Simulation summary

Crystal	Space group	System	Theory	Remark	Result
Mg3RuO6	R-3	T = 300 K	r2SCAN meta-GGA	-	frequency below which phonons contribute 50% of κ_L 75 cm⁻¹; frequency below which phonons contribute 90% of κ_L 242 cm⁻¹
Na2ScNpTe4	P2/m	-	r²SCAN+rVV10	-	ΔE_hull 17 meV per atom; cohesive energy (E_coh) 4.03 eV/atom; ρ 5.68 g/cm^3; heat of formation with spin-orbit effects included -1.304 eV/atom
Hf3Te2	I4/mmm	at 300 K	r²SCAN+rVV10	metallic, and in good metals electrons carry most of the heat; the lattice part leaves out scattering by electrons, so may be too high	electronic thermal conductivity at 300 K from the Wiedemann–Franz law (r2SCAN) 12 W m⁻¹ K⁻¹; κ_lat 8.1 W m⁻¹ K⁻¹; isotope-pure lattice thermal conductivity (LTC) 8.3 W m⁻¹ K⁻¹; κ_ph with boundary scattering for 100 nm grains 5.0 W m⁻¹ K⁻¹; thermal diffusivity due to phonons 5.0 mm²/s; C_V 1.62 MJ/(m³ K); heat-capacity-weighted anharmonic linewidth (% of frequency) 0.62
CaLaBiFeO6	Pc	T = 300 K	r²SCAN+U	-	lattice contribution to the thermal conductivity along a within one grain of size 100 nm 1.6 W m⁻¹ K⁻¹; intragrain lattice thermal conductivity along b for a grain size of 100 nm 1.5 W m⁻¹ K⁻¹; intragrain lattice thermal conductivity along c for a grain size of 100 nm 1.6 W m⁻¹ K⁻¹
BiRhO3	Pnma	-	r2SCAN meta-GGA	without LO-TO splitting	maximum zone-center phonon frequency (no LO-TO splitting) 583 cm⁻¹
CaNb3O6	Immm	-	r2SCAN meta-GGA	-	magnetic moment 0.0 Bohr magnetons per atom
YNiSb(111) surface	F-43m	Sb-terminated, with Ni beneath and, on the other side, Y-terminated, with Ni beneath	r2SCAN meta-GGA	-	mean specific surface energy 1.64 J m⁻²; average of the principal surface stresses (mean of both faces, tension positive) 1.3 N/m
Sr2Au3Al4Si	P-4m2	-	r2SCAN meta-GGA	-	density of states at the Fermi level 0.42 per eV per atom